Computed values

compound	space group	method	result
La5As4S	Immm	r²SCAN+rVV10	La 5d partial density of states at the Fermi level per eV per La atom 0.35; La 4f partial density of states at the Fermi level per eV per La atom 0.047; As 4s partial density of states at the Fermi level per eV per As atom 0.001; As 4p partial density of states at the Fermi level per eV per As atom 0.064; S 3p partial density of states at the Fermi level per eV per S atom 0.028
InHf	P2/m	r²SCAN	Hf 5d partial density of states at the Fermi level per eV per Hf atom 1.10; In 5s partial density of states at the Fermi level per eV per In atom 0.018; In 5p partial density of states at the Fermi level per eV per In atom 0.21
SnNiMg4	Immm	r²SCAN	Ni 3d partial density of states at the Fermi level per eV per Ni atom 0.27; Sn 5s partial density of states at the Fermi level per eV per Sn atom 0.024; Sn 5p partial density of states at the Fermi level per eV per Sn atom 0.35
ZnRuLa2	P21/m	r²SCAN	La 5d partial density of states at the Fermi level per eV per La atom 0.90; La 4f partial density of states at the Fermi level per eV per La atom 0.083; Ru 4d partial density of states at the Fermi level per eV per Ru atom 0.39; Zn 3d partial density of states at the Fermi level per eV per Zn atom 0.010
B2 LuIr	Pm-3m	r²SCAN	Lu 5d partial density of states at the Fermi level per eV per Lu atom 0.12; Lu 4f partial density of states at the Fermi level per eV per Lu atom 0.001; Ir 5d partial density of states at the Fermi level per eV per Ir atom 0.43
Mn2VTa	Pmma	r²SCAN	Ta 5d partial density of states at the Fermi level per eV per Ta atom 0.32; V 3d partial density of states at the Fermi level per eV per V atom 0.37; Mn 3d partial density of states at the Fermi level per eV per Mn atom 0.54
Ta2Rh4Zn3	C2/m	r²SCAN	Ta 5d partial density of states at the Fermi level per eV per Ta atom 0.48; Rh 4d partial density of states at the Fermi level per eV per Rh atom 0.33; Zn 3d partial density of states at the Fermi level per eV per Zn atom 0.008
Tl6SeO12	R-3	r²SCAN	Tl 6s partial density of states at the Fermi level per eV per Tl atom 0.00; Tl 6p partial density of states at the Fermi level per eV per Tl atom 0.00; Se 4p partial density of states at the Fermi level per eV per Se atom 0.00; O 2p partial density of states at the Fermi level per eV per O atom 0.027
PdZr3N	Cmcm	r²SCAN	Zr 4d partial density of states at the Fermi level per eV per Zr atom 0.66; Pd 4d partial density of states at the Fermi level per eV per Pd atom 0.20; N 2p partial density of states at the Fermi level per eV per N atom 0.060
SrLaTeSe	R3m	r²SCAN+rVV10	Sr 4d partial density of states at the Fermi level per eV per Sr atom 0.35; La 5d partial density of states at the Fermi level per eV per La atom 1.14; La 4f partial density of states at the Fermi level per eV per La atom 0.18; Te 5s partial density of states at the Fermi level per eV per Te atom 0.003; Te 5p partial density of states at the Fermi level per eV per Te atom 0.072; Se 4p partial density of states at the Fermi level per eV per Se atom 0.061
AlW3V2	C2/m	r²SCAN	V 3d partial density of states at the Fermi level per eV per V atom 0.98; W 5d partial density of states at the Fermi level per eV per W atom 0.50; Al 3p partial density of states at the Fermi level per eV per Al atom 0.24
Pd6Ca2As2P3	I4/mmm	r²SCAN	Ca 3d partial density of states at the Fermi level per eV per Ca atom 0.22; Pd 4d partial density of states at the Fermi level per eV per Pd atom 0.36; As 4s partial density of states at the Fermi level per eV per As atom 0.053; As 4p partial density of states at the Fermi level per eV per As atom 0.34; P 3p partial density of states at the Fermi level per eV per P atom 0.42
ZrNbAs	Pnma	r²SCAN	Zr 4d partial density of states at the Fermi level per eV per Zr atom 0.63; Nb 4d partial density of states at the Fermi level per eV per Nb atom 0.59; As 4s partial density of states at the Fermi level per eV per As atom 0.011; As 4p partial density of states at the Fermi level per eV per As atom 0.084
InHfFe2	Pmma	r²SCAN	Fe 3d partial density of states at the Fermi level per eV per Fe atom 0.52; Hf 5d partial density of states at the Fermi level per eV per Hf atom 0.57; In 5s partial density of states at the Fermi level per eV per In atom 0.036; In 5p partial density of states at the Fermi level per eV per In atom 0.25
Mg6Ga5	C2/m	r²SCAN	Ga 4s partial density of states at the Fermi level per eV per Ga atom 0.099; Ga 4p partial density of states at the Fermi level per eV per Ga atom 0.42
Y3PtIn3Si2	P-62m	r²SCAN	Y 4d partial density of states at the Fermi level per eV per Y atom 0.66; Pt 5d partial density of states at the Fermi level per eV per Pt atom 0.41; In 5s partial density of states at the Fermi level per eV per In atom 0.092; In 5p partial density of states at the Fermi level per eV per In atom 0.28; Si 3p partial density of states at the Fermi level per eV per Si atom 0.19
Ga2PdIrBa	P4/nmm	r²SCAN	Ba 5d partial density of states at the Fermi level per eV per Ba atom 0.43; Ir 5d partial density of states at the Fermi level per eV per Ir atom 0.56; Pd 4d partial density of states at the Fermi level per eV per Pd atom 0.24; Ga 4s partial density of states at the Fermi level per eV per Ga atom 0.077; Ga 4p partial density of states at the Fermi level per eV per Ga atom 0.52
CaIn4Ga2	Cmmm	r²SCAN	Ca 3d partial density of states at the Fermi level per eV per Ca atom 0.33; In 5s partial density of states at the Fermi level per eV per In atom 0.17; In 5p partial density of states at the Fermi level per eV per In atom 0.27; Ga 4s partial density of states at the Fermi level per eV per Ga atom 0.060; Ga 4p partial density of states at the Fermi level per eV per Ga atom 0.36
Ti3GeC	Pnma	r²SCAN	Ti 3d partial density of states at the Fermi level per eV per Ti atom 0.80; Ge 4s partial density of states at the Fermi level per eV per Ge atom 0.006; Ge 4p partial density of states at the Fermi level per eV per Ge atom 0.12; C 2p partial density of states at the Fermi level per eV per C atom 0.072
Sn2In3	Immm	r²SCAN	In 5s partial density of states at the Fermi level per eV per In atom 0.13; In 5p partial density of states at the Fermi level per eV per In atom 0.28; Sn 5s partial density of states at the Fermi level per eV per Sn atom 0.088; Sn 5p partial density of states at the Fermi level per eV per Sn atom 0.45
Au4PtPd4	I4/mmm	r²SCAN	Pd 4d partial density of states at the Fermi level per eV per Pd atom 0.65; Pt 5d partial density of states at the Fermi level per eV per Pt atom 1.00; Au 5d partial density of states at the Fermi level per eV per Au atom 0.11
Pd3SrAs2	C2/m	r²SCAN	Sr 4d partial density of states at the Fermi level per eV per Sr atom 0.31; Pd 4d partial density of states at the Fermi level per eV per Pd atom 0.40; As 4s partial density of states at the Fermi level per eV per As atom 0.035; As 4p partial density of states at the Fermi level per eV per As atom 0.52
Ga2InCa5	I4/mcm	r²SCAN	Ca 3d partial density of states at the Fermi level per eV per Ca atom 0.37; In 5s partial density of states at the Fermi level per eV per In atom 0.006; In 5p partial density of states at the Fermi level per eV per In atom 0.46; Ga 4s partial density of states at the Fermi level per eV per Ga atom 0.007; Ga 4p partial density of states at the Fermi level per eV per Ga atom 0.81
URb2Sb3O12	R-3m	r²SCAN	U 6d partial density of states at the Fermi level per eV per U atom 0.012; U 5f partial density of states at the Fermi level per eV per U atom 0.16; Sb 5s partial density of states at the Fermi level per eV per Sb atom 0.004; Sb 5p partial density of states at the Fermi level per eV per Sb atom 0.010; O 2p partial density of states at the Fermi level per eV per O atom 0.51